Computed values

* triclinic Hg2ZnCd3S2Se4 in P1: SG4 ΔH_mix relative to HgZn2SSe2 (Cm) and HgCd2SSe2 (Cm) 2.560 meV atom⁻¹